Sr2P2S6 in P21/c, As on S's site, site 4e at 0.28 0.69 0.96 | r²SCAN with HSE06 band edges | (+2/+1) double donor level above the valence band 0.45 eV | (+2/+1) double donor level below the conduction band 3.82 eV | (+1/0) donor level above the valence band 1.38 eV | (+1/0) donor level below the conduction band 2.89 eV | (0/−1) acceptor level above the valence band 1.92 eV | (0/−1) acceptor level below the conduction band 2.35 eV
WN(0001) (P-6m2)/CaCrO₄(100) (I4₁/amd) stack | r²SCAN+rVV10 with HSE06 band edges (remark: this method failed a lab check: a barrier's change between two metals on one substrate) | n-type Schottky barrier height 0.22 eV | p-type Schottky barrier height 3.34 eV
tetragonal Ba-Mg-Sn compound BaMg₂Sn₂ in P4/nmm, #129, conduction electrons | HSE06 with spin–orbit coupling | thermoelectric power (TEP) at 300 K with doping of 1e+20 per cubic centimetre 2 μV/K
monoclinic TiSn₃SSe₇ in Pm, #6, biaxial ε∥ = -0.8%, (001) plane | r²SCAN+rVV10 | density of states N(E) averaged over approximately EF ± 0.4 eV 0.284 states/eV per atom | total energy per atom referenced to zero strain 1.190 meV per atom | average in-plane normal stress (+ tensile, − compressive) -0.973 GPa